DFT results

Formula	Symmetry	Theory	Remark	Bulk/shear modulus ratio	P-wave velocity V_P [km s⁻¹]	Transverse speed of sound [km s⁻¹]	Average sound velocity [km s⁻¹]	Θ_D [K]	κ_ph,min [W/(m K)]
FeNi2Rh5	I4/mmm	DFT (r2SCAN)	metallic, and in good metals electrons carry most of the heat	2.09	5.93	3.21	3.58	454	1.2
MgInAlF6	P312	DFT (r2SCAN)	-	2.71	4.40	2.19	2.46	296	0.80
MnPt2Zn	I4/mmm	DFT (r2SCAN)	metallic, and in good metals electrons carry most of the heat	2.54	4.40	2.24	2.51	307	0.83
La3BC3	Cmcm	DFT (r2SCAN)	-	2.57	4.91	2.49	2.79	314	0.79
ScAu4Al3	R-3m	DFT (r2SCAN)	metallic, and in good metals electrons carry most of the heat	5.76	3.62	1.36	1.54	179	0.53
Mg5PdIn4	P4/mmm	DFT (r2SCAN)	metallic, and in good metals electrons carry most of the heat	3.04	3.77	1.81	2.03	218	0.54
LiInMo3O8	P3m1	r2SCAN+U	-	2.05	7.11	3.87	4.31	577	1.7
C12H8AgF6N6P	P-1	r2SCAN+rVV10	-	2.30	3.45	1.81	2.03	274	0.81